Calculated properties

- PbInTiBr₆ (P1): r²SCAN+U+rVV10 m_e* 6.80 m₀